Simulation summary

Task: estimate the r2SCAN result for BaSr6Ca6 (space group P6/mmm, No. 191).
Answer: unit-cell volume (13 atoms) 694.6 Å³ and volume per atom 53.43 Å³

Task: estimate the PBEsol result for SrGeV2O8 (space group P-3).
Answer: conventional cell volume 164.7 Å³ and number of atoms in the cell 12

Task: estimate the SevenNet-0 (machine-learned potential) result for CdZn2O3 (space group P3m1, No. 156).
Answer: unit cell volume 166.1 Å³ and number of atoms in the cell 12

Q: What does r2SCAN give for UCoB4 (space group Pbam, No. 55)?
A: The unit cell volume is 231.4 Å³, the number of formula units Z is 4 and the volume per atom is 9.640 Å³.

Q: What does r2SCAN give for NiCu4Zn (space group Cmmm, No. 65)?
A: The cell volume V is 138.0 Å³ and the number of formula units Z is 2.

Q: What does PET-MAD-S 1.6 (machine-learned potential) give for In4Sb3I3 (space group P2/m, No. 10)?
A: The cell volume V is 348.1 Å³ and the number of atoms in the cell is 10.

Task: estimate the r2SCAN result for Ga4P2AsSb (space group R3m).
Answer: unit cell volume (hexagonal axes, 24 atoms) 549.3 Å³ and volume per atom 22.89 Å³

Task: estimate the PBE result for Zn5MnSe2Te4 (space group Cm, No. 8).
Answer: unit cell volume (24 atoms) 666.3 Å³

Task: estimate the HSE06 result for LaZnGe (space group P4/nmm, No. 129).
Answer: unit cell volume (Z = 2) 146.7 Å³ and volume per atom 24.44 Å³

Q: What does r²SCAN+rVV10 give for CsSiCl3 (space group R3m, No. 160)?
A: The cell volume (hexagonal axes) is 466.8 Å³, the number of atoms in the cell is 15 and the volume per atom is 31.12 Å³.

Q: What does PET-OMat-S (machine-learned potential) give for GaAg3 (space group P-6m2, No. 187)?
A: The volume of the unit cell is 70.79 Å³, the number of atoms in the cell is 4 and the volume per atom is 17.70 Å³.

Q: What does r2SCAN give for ZnAlPSe (space group Pbam, No. 55)?
A: The unit cell volume is 351.7 Å³ and the number of atoms in the cell is 16.

Task: estimate the PBEsol result for KAg3ZrSe3S (space group R3m, No. 160).
Answer: unit cell volume (hexagonal axes) 746.9 Å³, number of formula units Z 3 and volume per atom 27.66 Å³

Task: estimate the PBE+D3(BJ) result for W2S3Se (space group Pm, No. 6).
Answer: cell volume V (6 atoms) 107.8 Å³

Q: What does r²SCAN+rVV10 give for La6SiTe7 (space group R3, No. 146)?
A: The volume of the unit cell (hexagonal axes, Z = 3) is 1330 Å³ and the volume per atom is 31.66 Å³.

Task: estimate the PBE+D3(BJ) result for HgSCl (space group P21/m).
Answer: unit cell volume (Z = 2) 150.9 Å³